## Li$_3$TiV$_2$O$_6$ in C2/m, No. 12
r2SCAN+U results
magnetic moment: 0.00 μB per formula unit

## Be3Bi2P4 in C2/m
r2SCAN+rVV10 results
magnetic moment: 0.00 μB per formula unit

## Ca$_3$ScCrO$_6$ in R-3c, No. 167
PBE+U results
magnetic moment: 0.00 μB per formula unit

## Co$_3$Al in Fm-3m, No. 225
WC results
magnetic moment: 4.07 μB per formula unit

## TiFePb in P63/mmc
optB88-vdW results
remark: not the ground state; doubtful
magnetic moment: 1.07 μB per formula unit

## ZrV2Te4 in Cm
MVS results
magnetic moment: 0.00 μB per formula unit

## Bi$_2$Ge$_2$S$_5$ in P-3m1, No. 164
optB86b-vdW results
magnetic moment: 0.00 μB per formula unit

## Os2SnGe2 in Pbcn
r2SCAN+rVV10 results
magnetic moment: 0.00 μB per formula unit

## MgZn2-type ScOs$_2$
MS2 results
magnetic moment: 0.00 μB per formula unit

## Co3Cd4 in C2/m
DFT-r2SCAN results
remark: another spin order may be lower
magnetic moment: 4.80 μB per formula unit

## TaFe$_2$Pd in P4/mmm, No. 123
DFT-r2SCAN results
magnetic moment: 2.89 μB per formula unit

## TiTa44B90 in C2/m
DFT-r2SCAN results
magnetic moment: 0.00 μB per formula unit